Computed values

r2SCAN+rVV10 run on MgSiS3 (P2_1/m, monoclinic) finished: layer electron affinity = 4.16 eV, layer thickness between outermost nuclei = 7.51 Å, layer strain when freed = 0.0 %, layer spacing in the crystal = 10.21 Å, shortest contact between layers = 3.63 Å